Computed values

According to DFT (LDA), the (0 1 0) facet of Ga2AlPAs2 (Imm2, #44) (18.0 Å thick film) has a surface electron affinity of 4.31 eV.

At the revPBE level, the (1 1 0) facet of zincblende InSb (F-43m, #216) (9.4 Å thick film) shows a surface electron affinity of 3.70 eV. Experiment gives it a surface electron affinity of 4.59 eV (single crystal, (110) face, photoelectric threshold minus gap).

According to DFT (LDA), an atomically thin sheet of InGaTe2 (double layer, interlayer rotation 180°, Te at the In top site) (remark: doubtful) has an electron affinity of 4.45 eV.

According to DFT-PBE, the (0 1 0) facet of TaNbAsP (Imm2, #44) (3.4 Å thick film) has a surface electron affinity of 4.83 eV.

At the HSE06@PBE level, the (11-20) facet of Zn2SeTe (P3m1, #156) (6.1 Å thick film) shows a surface electron affinity of 3.20 eV.

According to DFT-HSE06, the (100) surface of PbGeSSe (Pmn21) (8.1 Å film) has a surface electron affinity of 3.62 eV.

According to DFT-PBEsol, the (11-20) surface of CdGeO3 (R-3c) (10.6 Å film) (remark: doubtful: the cells may differ in a second way, such as a distortion that only some of them made, so their differences needn't come from the stated change) has a surface electron affinity of 5.20 eV.

According to HSEsol, an atomically thin sheet of CdF2 (untwisted bilayer, F over a subsurface F site of the other layer) has an electron affinity of 4.99 eV.